{"formula": "SrLa3Mg4", "sg": "Cmmm, no. 65", "xc": "PBEsol", "unit cell volume (16 atoms) [Å³]": 496.5}
{"formula": "iron chromium sulfide", "sg": "R-3m, no. 166", "xc": "PBE", "unit cell volume (hexagonal axes, Z = 6) [Å³]": 753.5, "volume per atom [Å³]": 17.94}
{"formula": "Li2SrAs2", "sg": "I4/mmm, no. 139", "xc": "HSEsol", "unit cell volume (10 atoms) [Å³]": 198.8}
{"formula": "MgCu3S2Se2", "sg": "R3m, no. 160", "xc": "MACE-MPA-0 (machine-learned potential)", "unit cell volume (hexagonal axes, 24 atoms) [Å³]": 499.1}
{"formula": "Co3NiC2", "sg": "Pm, no. 6", "xc": "SevenNet-0 (machine-learned potential)", "unit cell volume (Z = 1) [Å³]": 55.63}
{"formula": "zirconia", "sg": "Pnma, no. 62", "xc": "PET-OMat-S+D3(BJ) (machine-learned potential)", "unit cell volume (12 atoms) [Å³]": 141.8}
{"formula": "SnHgSeTe", "sg": "R3m", "xc": "PBEsol", "unit cell volume (hexagonal axes, 12 atoms) [Å³]": 317.8, "volume per atom [Å³]": 26.48}
{"formula": "HfZrPdPtSi2", "sg": "Pmc21", "xc": "PBEsol", "unit cell volume (12 atoms) [Å³]": 190.8}